Compound & Symmetry & Functional & MLIP-predicted specific heat at constant pressure at 300 K [J/(mol K)] \\
\hline
hexagonal CaPdTl & P6̄2m, No. 189 & PET-OMAD, quasi-harmonic to first order, at constant pressure, on a structure that the potential relaxed and DFT didn't & 74.4 \\
tetragonal Ho₂GaGe₂ & P4/mbm, No. 127 & a learned potential, quasi-harmonic to first order, at constant pressure, on a structure that the potential relaxed and DFT didn't & 123.5 \\
cubic Pd₃Al₇ & Im3̄m, No. 229 & a learned potential, quasi-harmonic to first order, at constant pressure, on a structure that the potential relaxed and DFT didn't & 229 \\
cubic Ba₂CoMoO₆ & Fm3̄m, No. 225 & a learned potential, quasi-harmonic to first order, at constant pressure, on a structure that the potential relaxed and DFT didn't & 206 \\
trigonal YAl₆SiP₈ & P3m1, No. 156 & a learned potential, quasi-harmonic to first order, at constant pressure, on a structure that the potential relaxed and DFT didn't & 334 \\
BaPt4Ge12 & Im-3 & a learned potential, quasi-harmonic to first order, at constant pressure, on a structure that the potential relaxed and DFT didn't & 411 \\
trigonal Na₂PdC₂ & P3̄m1, No. 164 & a learned potential, quasi-harmonic to first order, at constant pressure, on a structure that the potential relaxed and DFT didn't & 105.5 \\
hexagonal SrCu₂ & P6/mmm, No. 191 & PET-OMAD, quasi-harmonic to first order, at constant pressure, on a structure that the potential relaxed and DFT didn't & 74.4 \\
rhombohedral MgSnF₆ (magnesium hexafluorostannate) & R3̄, No. 148 & a learned potential, quasi-harmonic to first order, at constant pressure, on a structure that the potential relaxed and DFT didn't & 164.0 \\
cubic HoHg & Pm3̄m, No. 221 & a learned potential, quasi-harmonic to first order, at constant pressure, on a structure that the potential relaxed and DFT didn't & 50.2 \\
cubic TcRuAl₂ & Fm3̄m, No. 225 & PET-OMAD, quasi-harmonic to first order, at constant pressure (on a structure that the potential relaxed and DFT didn't) & 91.2 \\
hexagonal Zr₅Ir₃H & P6₃/mcm, No. 193 & a learned potential, quasi-harmonic to first order, at constant pressure, on a structure that the potential relaxed and DFT didn't & 207.0 \\
Ce2Ir2O7 & Fd-3m & a learned potential, quasi-harmonic to first order, at constant pressure, on a structure that the potential relaxed and DFT didn't & 221 \\
LaNbO4 & I41/amd & a learned potential, quasi-harmonic to first order, at constant pressure, on a structure that the potential relaxed and DFT didn't & 117.0 \\
cubic K₂LiVF₆ & Fm3̄m, No. 225 & PET-OMat, quasi-harmonic to first order, at constant pressure (on a structure that the potential relaxed and DFT didn't) & 239 \\
MoNiP2 & P63/mmc & a learned potential, quasi-harmonic to first order, at constant pressure, on a structure that the potential relaxed and DFT didn't & 86.4 \\